DFT results

With GW (G₀W₀@r²SCAN), we obtain for a substitutional As impurity at the O site (next to 1 Fe) in Sr4FeSbO8 (Cmmm, no. 65) (sublattice concentration 1/16) (remark: not the ground state) a calculated widest gap near the Fermi level of 2.068 eV and a calculated gap between filled and empty levels of 2.068 eV.
With r²SCAN+U+rVV10, we obtain for Mg2VCl6 (C2/m, no. 12) a mean field temperature of 62 K, a Curie Weiss temperature of -64 K, a magnon bandwidth of 10 meV and a fastest magnon speed of 5.7 km/s.
Calculations on Rb2UO2I4 (C2/m, no. 12) with r²SCAN+rVV10 shifted to the HSE06 gap yield a refractive index at 589 nm (at 35° from a) of 1.83, a refractive index at 589 nm (at 43° from c) of 2.11 and a refractive index at 589 nm (along b) of 2.17.
With DFT (r2SCAN), we obtain for ThRuSi3 (I4mm, no. 107) a superconducting temperature at other mu star (0.10) of 0.50 K and a superconducting temperature at other mu star (0.16) of 0.00 K.
Calculations on TaMn4Ru (F-43m) with DFT (r2SCAN) yield an energy of formation of 0.00 eV/atom.
Calculations on Ti5CuBi3 (P63/mcm, no. 193) with DFT (r2SCAN) yield a unscreened plasma energy of free electrons of 2.51 eV, a least unscreened plasma energy over polarisations of 2.12 eV, a lowest plasmon of 16.54 eV, a sunlight absorbed by an opaque piece of 47 %, a daylight through a 10 nm film of 28 % and a width of hyperbolic range of 0.00 eV.
Calculations on Cu3ZnAl2Si5AsP12 (I-4, no. 82) with DFT (r2SCAN) yield an energy of formation of -0.33 eV/atom.
With DFT (r2SCAN), we obtain for Sc2Zn (Pnma, no. 62) an absorption of a small sphere in water (400 to 700 nm) of 18 μm²/μm³ and an absorption of a small sphere in water (700 to 1350 nm) of 5.0 μm²/μm³.
With r²SCAN+U, we obtain for CrIrF6 (R-3, no. 148) an electrons per atom (filled shells, Cr 3d) of 3.9, a band centre from the valence band top (filled shells, Cr 3d) of -3.36 eV, an electrons per atom (filled shells, Ir 5d) of 6.9, a band centre from the valence band top (filled shells, Ir 5d) of -1.90 eV, an electrons per atom (filled shells, F 2p) of 5.6 and a band centre from the valence band top (filled shells, F 2p) of -5.42 eV.
Calculations on Hg4Zn2S3Se3 (P3m1, no. 156) (-2.25% (0001) biaxial strain, out-of-plane dimension fixed) with DFT (PBEsol) (remark: without LO-TO splitting) yield a top optical phonon of 334 cm-1.
Calculations on SbAs (R3m) with r²SCAN+rVV10 yield a resistivity times mean free path along worst axis of 86.3 ×10⁻¹⁶ Ω m².
Calculations on Y3Ni2Cu (P4/mmm) with DFT (r2SCAN) yield a resistivity times mean free path along worst axis of 14.7 ×10⁻¹⁶ Ω m².
With hybrid DFT (HSE06), we obtain for AgTeS2 (Pmn21, no. 31) a calculated band gap of 0.00 eV.
Calculations on single-layer MoSSe (Se side down) supported on TaC(100) with r²SCAN+rVV10 yield a unrelaxed work of separation of 0.615 J/m², a spacing of 3.121 Å, a work function of the contact of 3.624 eV and a change of vacuum level on adding the sheet of 1.136 eV.
With r²SCAN with HSE06 band edges, we obtain for a substitutional F impurity at the Br site in Cu3P4S3Br3 (Pnma, no. 62) (8d (0.2, 0.05, 0.84), μ_i fixed by the compound's decomposition products) a formation energy with Fermi level in mid gap of 1.53 eV.
Calculations on Ca2CuAuSb2 (Pm, no. 6) with DFT (r2SCAN) yield an electrons per atom (filled shells, Sb 5p) of 4.4 and a band centre from the Fermi level (filled shells, Sb 5p) of -2.99 eV.